With r²SCAN, we obtain for the (117) orthorhombic Al19 Sc4 Ti3 Zr2 surface [Pmmm, orthorhombic] a work function of 4.32 eV.
Calculations on the (011) orthorhombic Ag2 Cr1 Te4 surface [Imma, orthorhombic] (terminated by a half layer of Ag, with Ag and 2 Te beneath) with r²SCAN+rVV10 yield a work function of 5.01 eV.
Calculations on the (110) monoclinic Al1 Au3 Pd1 surface [C2/m, monoclinic] (11.4 Å film) with HSE06 yield a work function of 4.71 eV.
With r²SCAN, we obtain for the (110) cubic Al4 Pt13 Y6 surface [Im-3m, cubic] (terminated by 2 Al, with Pt beneath) a work function of 4.09 eV.
Calculations on the (001) surface of Y3Ge7 [Cmmm] (ending in Y3Ge2 over 5 Ge) with r²SCAN yield a work function of 3.39 eV.
Calculations on the (101) tetragonal Ga1 Zn1 Zr4 surface [P4/mcc, tetragonal] (4.1 Å film) with r²SCAN yield a work function of 3.72 eV.
With r²SCAN, we obtain for the (11-24) hexagonal Cu1 Ga1 Zr1 surface [P63/mmc, hexagonal] a work function of 3.94 eV.
With r²SCAN, we obtain for the (111) surface of MgPd2Sn [Fm-3m] a work function of 3.62 eV.